First-principles data

[r2SCAN meta-GGA] Hg₄SeS₂Te (Pm, #6): volume per atom = 29.2 Å3/atom
[HSE06 hybrid DFT] TlNdSe₂ (R3̄m, #166): thermoelectric power of the undoped crystal at 900 K = 356 μV K⁻¹
[r2SCAN+rVV10 shifted to the HSE06 gap] LiMnPa₂Se₆ (R3, #146): theoretical blueshift of the absorption onset from the bandgap = 0.01 eV, E_onset (direct absorption, α = 10/μm) = 2.08 eV, coefficient of direct absorption for 589 nm light = 11 per μm, ideal solar conversion efficiency of a 0.5 micron thick PV cell without phonon-assisted absorption = 19.4 %
[r2SCAN shifted to the HSE06 gap] Na2LiInF6 (P21/c): static index of refraction (electronic only) = 1.42, high-frequency dielectric constant = 2.01, real refractive index (589 nm) = 1.42, long-wavelength Δn = 0.006, double refraction for 589 nm light = 0.006, Vd = 87
[r2SCAN+rVV10] K₃SiPo₃ (C2/m, #12): K 3p orbital occupancy per atom = 6.0, occupied K 3p band center relative to the valence band maximum = -14.15 eV, Si 3p orbital occupancy per atom = 2.5, occupied Si 3p band center relative to the valence band maximum = -3.77 eV, Po 6p orbital occupancy per atom = 4.8, occupied Po 6p band center relative to the valence band maximum = -1.35 eV
[r2SCAN+U] Ga₂CrMoO₆ (C2/c, #15): C11 = 243 GPa, C12 = 147 GPa, C13 = 124 GPa, C22 = 272 GPa, C23 = 142 GPa, C33 = 295 GPa
[MACE-MPA-0 (machine-learned potential)] D022 VPd3 (I4/mmm), +2% biaxial strain in the (001) plane: lowest optical-branch frequency at the BZ center (negative for an imaginary mode) = 104.5 cm^-1
[r2SCAN and r2SCAN+rVV10] Tl₆SCl₄ (P4/mnc, #128): frequency of the highest polar LO mode = 242 cm^-1